Simulation summary

Within DD-r2SCANH with spin-orbit coupling, GaHg₂ITe₃ in P1, triclinic is found to have an excess of the least direct gap over the band gap by DD-r2SCANH of 0.00 eV.